DFT results

According to DFT (r2SCAN), HfSnO4 [Cmmm] has an average LO phonon energy of 76 meV.

According to r2SCAN+rVV10 and r2SCAN, NbSeBr3 [P2/c, No. 13] has an average LO phonon energy of 20 meV.